DFT results

We ran GGA-PBEsol on Ga4Al2P3N3 in C222 and found that its cell volume is 360.7 Å³, its number of formula units Z is 2 and its volume per atom is 15.03 Å³.